When the gadolinium aluminum oxide Gd4Al4O11 (Pm) is calculated with HSE06, the calculated direct band gap is 2.50 eV. When Th2PI2 (P-3m1) is calculated with r2SCAN+rVV10, the total DOS at the Fermi energy calculated with SOC is 0.44 per eV per atom.